{"formula": "rhombohedral Sr2NI", "sg": "R-3m", "xc": "r2SCAN+rVV10", "rms displacement at 298 K (Sr, c) [Å]": 0.091, "rms displacement at 298 K (Sr, perpendicular to c) [Å]": 0.094, "rms displacement at 298 K (N, c) [Å]": 0.105, "rms displacement at 298 K (N, perpendicular to c) [Å]": 0.099, "rms displacement at 298 K (I, c) [Å]": 0.102, "rms displacement at 298 K (I, perpendicular to c) [Å]": 0.104}
{"formula": "tetragonal CuAl3As2Se2", "sg": "P-4m2", "xc": "r2SCAN meta-GGA", "rms displacement at 298 K (Se, c) [Å]": 0.093, "rms displacement at 298 K (Se, perpendicular to c) [Å]": 0.095}
{"formula": "rhombohedral MnCrTi(PO4)3", "sg": "R3c", "xc": "r2SCAN+U", "rms displacement at 298 K (P, c) [Å]": 0.069, "rms displacement at 298 K (P, perpendicular to c) [Å]": 0.060, "rms displacement at 298 K (O, c) [Å]": 0.093, "rms displacement at 298 K (O, perpendicular to c) [Å]": 0.096}
{"formula": "K2Hf2O5", "sg": "Pnna", "xc": "r2SCAN meta-GGA", "rms displacement at 298 K (O, a) [Å]": 0.089, "rms displacement at 298 K (O, b) [Å]": 0.087, "rms displacement at 298 K (O, c) [Å]": 0.088}